Computed values

- Al3FeMn2 (space group P4/mmm): DFT (r2SCAN) perceptual lightness L* 79, CIE 1976 a* coordinate 0.00, yellowness (b*) 6, chroma C* 6